Q: What does PBEsol give for dicalcium stannate (Ca2SnO4) [Pbam, no. 55]?
A: The cell volume (Z = 2) is 181.6 Å³ and the volume per atom is 12.97 Å³.

Q: What does r2SCAN give for MgPtF6 [R-3]?
A: The unit cell volume (hexagonal axes) is 294.0 Å³, the number of formula units Z is 3 and the volume per atom is 12.25 Å³.

Task: estimate the PET-OMat-S+D3(BJ) (machine-learned potential) result for TaSbV2O10 [P4].
Answer: conventional cell volume 181.7 Å³, number of atoms in the cell 14 and volume per atom 12.98 Å³

Task: estimate the SevenNet-0+D3(BJ) (machine-learned potential) result for ilmenite AgSbO3 [R-3].
Answer: volume of the conventional unit cell (hexagonal axes) 418.0 Å³ and number of atoms in the cell 30

Task: estimate the PBEsol result for β-gallium(III) nitride.
Answer: cell volume V 90.92 Å³ and number of formula units Z 4

Q: What does r2SCAN+rVV10 give for Li2SeI6 [R-3]?
A: The volume of the unit cell (hexagonal axes, Z = 3) is 888.3 Å³.

Task: estimate the PBE+U result for SrVGe3O9 [P-6c2, no. 188].
Answer: conventional cell volume 404.6 Å³ and number of atoms in the cell 28

Q: What does r2SCAN give for Y2CoCuC [P4/mmm, no. 123]?
A: The volume of the unit cell is 87.20 Å³ and the number of formula units Z is 1.

Q: What does MACE-MPA-0 (machine-learned potential) give for Pb2SnCrS6 [Amm2]?
A: The cell volume is 568.1 Å³ and the number of atoms in the cell is 20.

Task: estimate the r2SCAN result for dinickel boride (Ni2B) [Pnma, no. 62].
Answer: unit cell volume 103.9 Å³ and number of formula units Z 4

Task: estimate the PET-OMAD-S (machine-learned potential) result for Y2Sc2AlN5 [C2/m, no. 12].
Answer: volume of the conventional unit cell 239.2 Å³ and number of formula units Z 2

Q: What does MACE-MPA-0 (machine-learned potential) give for Cd2SnSiN4 [Pc, no. 7]?
A: The unit cell volume (16 atoms) is 225.7 Å³.

Q: What does PBEsol give for α-yttrium trialuminide?
A: The cell volume V is 153.6 Å³, the number of formula units Z is 2 and the volume per atom is 19.20 Å³.

Q: What does PBE give for wolframite-type magnesium tungsten oxide [P2/c, no. 13]?
A: The unit cell volume is 135.5 Å³, the number of atoms in the cell is 12 and the volume per atom is 11.29 Å³.

Q: What does HISS give for TaRh3 [R-3m, no. 166]?
A: The unit cell volume (hexagonal axes) is 169.5 Å³ and the number of atoms in the cell is 12.

Task: estimate the PET-MAD-S 1.6 (machine-learned potential) result for Zn3CdTe4 [P-43m, no. 215].
Answer: unit cell volume (8 atoms) 240.9 Å³

Q: What does PBE+D3(BJ) give for gold monoiodide (AuI) [P4_2/ncm, no. 138]?
A: The unit cell volume (Z = 4) is 253.1 Å³.

Task: estimate the PBEsol result for AcLa2O4Br [P4/mmm, no. 123].
Answer: volume of the unit cell (Z = 1) 160.7 Å³ and volume per atom 20.08 Å³

Task: estimate the r2SCAN result for LaAu2GaSn [P4/nmm, no. 129].
Answer: unit cell volume 225.5 Å³ and number of formula units Z 2

Q: What does r2SCAN give for Sr2Al3Si4 [Cmce, no. 64]?
A: The volume of the conventional unit cell is 727.6 Å³ and the number of formula units Z is 4.

Task: estimate the PBEsol result for La5ThTl2 [P4/mmm].
Answer: cell volume (8 atoms) 242.8 Å³

Q: What does r2SCAN+rVV10 give for DyAg3Te3 [R-3, no. 148]?
A: The unit cell volume (hexagonal axes, 42 atoms) is 1137 Å³.

Q: What does PBEsol+D3 give for caesium germanium chloride (CsGeCl3) [R3m, no. 160] (remark: doubtful: this method may have relaxed the cell to another structure than the given one)?
A: The unit cell volume (hexagonal axes, 15 atoms) is 427.5 Å³.

Q: What does PBEsol give for Au8Pd4In3Bi [I4/mmm, no. 139]?
A: The conventional cell volume (32 atoms) is 560.5 Å³.

Task: estimate the HSE06 result for scheelite-type zirconium orthogermanate.
Answer: cell volume V (Z = 4) 249.4 Å³

Q: What does r2SCAN give for Sr4MnO5 [P2_1/m, no. 11]?
A: The cell volume (20 atoms) is 325.6 Å³.

Task: estimate the r2SCANh+SOC result for CdZn4Se4Te [R3m].
Answer: unit-cell volume (hexagonal axes, 30 atoms) 747.5 Å³

Task: estimate the LDA result for TiSiC2 [P3m1].
Answer: conventional cell volume 90.81 Å³ and number of formula units Z 2

Q: What does LAK give for bixbyite-type thulium sesquisulfide?
A: The volume of the conventional unit cell is 1998 Å³ and the number of atoms in the cell is 80.

Task: estimate the PBEsol result for SbIn3O6 [P2_1/m, no. 11] (remark: doubtful: it relaxed to a cell whose proportions differ from the given one's by over 8%).
Answer: unit-cell volume (Z = 2) 256.7 Å³

Task: estimate the PBEsol result for lead diiodide (PbI2) [P4_2/mnm, no. 136].
Answer: volume of the unit cell 269.2 Å³, number of formula units Z 2 and volume per atom 44.87 Å³

Task: estimate the r2SCAN result for Zr5O3 [P2_1, no. 4].
Answer: unit-cell volume 495.0 Å³ and number of formula units Z 4